Calculated properties

Ti4VGa5 (space group P4/mmm) / r2SCAN / energy above the hull (EAH) 12 meV/atom / cohesive energy 4.24 eV atom⁻¹ / N(E<sub>F</sub>) 0.53 per eV per atom / γ<sub>bare</sub> 12.5 mJ/(mol K²) / density 6.45 g/cc
orthorhombic YGa<sub>4</sub> (space group Imma) / r2SCAN / energy above the hull (EAH) 41 meV/atom / cohesive energy 3.53 eV atom⁻¹ / N(E<sub>F</sub>) 0.34 per eV per atom / γ<sub>bare</sub> 4.00 mJ/(mol K²) / density 6.53 g/cc
orthorhombic La<sub>2</sub>Pd<sub>3</sub>Ga (space group Fmmm) / r2SCAN / energy above the hull (EAH) 49 meV/atom / cohesive energy 4.67 eV atom⁻¹ / N(E<sub>F</sub>) 0.62 per eV per atom / γ<sub>bare</sub> 8.76 mJ/(mol K²) / density 8.13 g/cc
monoclinic Ra<sub>4</sub>Pd (space group P2/m) / r2SCAN+rVV10 / energy above the hull (EAH) 0.0 meV/atom / cohesive energy 2.46 eV atom⁻¹ / N(E<sub>F</sub>) 0.57 per eV per atom / γ<sub>bare</sub> 6.70 mJ/(mol K²) / density 5.80 g/cc / SOC-corrected formation energy -0.236 eV atom⁻¹
orthorhombic Y<sub>2</sub>NiIrSi<sub>4</sub> (space group Amm2) / r2SCAN / energy above the hull (EAH) 23 meV/atom / cohesive energy 5.77 eV atom⁻¹ / N(E<sub>F</sub>) 0.38 per eV per atom / γ<sub>bare</sub> 7.12 mJ/(mol K²) / density 6.60 g/cc / SOC-corrected formation energy -0.926 eV atom⁻¹
trigonal ScHf<sub>3</sub>Sn<sub>2</sub>C<sub>2</sub> (space group P3m1) / r2SCAN / energy above the hull (EAH) 46 meV/atom / cohesive energy 6.45 eV atom⁻¹ / N(E<sub>F</sub>) 0.33 per eV per atom / γ<sub>bare</sub> 6.16 mJ/(mol K²) / density 9.97 g/cc / SOC-corrected formation energy -0.839 eV atom⁻¹
monoclinic Hf<sub>3</sub>C<sub>2</sub>O (space group C2/m) / r2SCAN / energy above the hull (EAH) 46 meV/atom / cohesive energy 7.86 eV atom⁻¹ / N(E<sub>F</sub>) 0.24 per eV per atom / γ<sub>bare</sub> 3.36 mJ/(mol K²) / density 12.94 g/cc / SOC-corrected formation energy -1.665 eV atom⁻¹
hexagonal VAlB<sub>4</sub> (space group P6/mmm) / r2SCAN / energy above the hull (EAH) 39 meV/atom / cohesive energy 5.88 eV atom⁻¹ / N(E<sub>F</sub>) 0.16 per eV per atom / γ<sub>bare</sub> 2.28 mJ/(mol K²) / density 4.11 g/cc
orthorhombic Ca<sub>3</sub>Ga<sub>4</sub> (space group Immm) / r2SCAN / energy above the hull (EAH) 12 meV/atom / cohesive energy 3.07 eV atom⁻¹ / N(E<sub>F</sub>) 0.53 per eV per atom / γ<sub>bare</sub> 8.82 mJ/(mol K²) / density 3.83 g/cc
monoclinic Zr<sub>2</sub>Nb<sub>3</sub>Si<sub>4</sub> (space group P2<sub>1</sub>/c) / r2SCAN / energy above the hull (EAH) 0.0 meV/atom / cohesive energy 6.41 eV atom⁻¹ / N(E<sub>F</sub>) 0.32 per eV per atom / γ<sub>bare</sub> 6.84 mJ/(mol K²) / density 6.34 g/cc
orthorhombic Sc<sub>3</sub>Pd<sub>4</sub>Si<sub>4</sub> (space group Immm) / r2SCAN / energy above the hull (EAH) 6 meV/atom / cohesive energy 5.24 eV atom⁻¹ / N(E<sub>F</sub>) 0.49 per eV per atom / γ<sub>bare</sub> 12.8 mJ/(mol K²) / density 6.28 g/cc
rhombohedral Ba<sub>2</sub>Mg<sub>12</sub>In<sub>5</sub> (space group R-3m) / r2SCAN / energy above the hull (EAH) 56 meV/atom / cohesive energy 2.12 eV atom⁻¹ / N(E<sub>F</sub>) 0.31 per eV per atom / γ<sub>bare</sub> 13.7 mJ/(mol K²) / density 3.82 g/cc
orthorhombic K<sub>2</sub>InSb (space group Pbcm) / r2SCAN+rVV10 / energy above the hull (EAH) 6 meV/atom / cohesive energy 2.33 eV atom⁻¹ / N(E<sub>F</sub>) 0.06 per eV per atom / γ<sub>bare</sub> 0.60 mJ/(mol K²) / density 3.76 g/cc / SOC-corrected formation energy -0.506 eV atom⁻¹
orthorhombic Y<sub>7</sub>Ir<sub>2</sub>S<sub>2</sub> (space group Imm2) / r2SCAN / energy above the hull (EAH) 62 meV/atom / cohesive energy 5.65 eV atom⁻¹ / N(E<sub>F</sub>) 0.53 per eV per atom / γ<sub>bare</sub> 13.6 mJ/(mol K²) / density 6.71 g/cc / SOC-corrected formation energy -1.194 eV atom⁻¹
tetragonal BaCoRhAs<sub>2</sub> (space group I-4m2) / r2SCAN / energy above the hull (EAH) 4 meV/atom / cohesive energy 4.37 eV atom⁻¹ / N(E<sub>F</sub>) 0.51 per eV per atom / γ<sub>bare</sub> 6.05 mJ/(mol K²) / density 7.11 g/cc
monoclinic Ca<sub>2</sub>RhGa<sub>2</sub> (space group C2/m) / r2SCAN / energy above the hull (EAH) 28 meV/atom / cohesive energy 3.70 eV atom⁻¹ / N(E<sub>F</sub>) 0.44 per eV per atom / γ<sub>bare</sub> 5.20 mJ/(mol K²) / density 4.83 g/cc